PBEsol gives HgCsFCl2 in P21/m a cell volume of 276.4 Å³, a number of formula units Z of 2 and a volume per atom of 27.64 Å³.
r2SCAN predicts that HgCa2O3 in R-3m has a unit cell volume (hexagonal axes, Z = 3) of 285.5 Å³ and a volume per atom of 15.86 Å³.